Computed values

triclinic MgCrV(PO₄)₂F₂ (#2); r2SCAN+U; energy separation to the next valence band of the same spin 0.05 eV
monoclinic Li₄GdOsO₆ (#5); r2SCAN; energy separation to the next valence band of the same spin 0.00 eV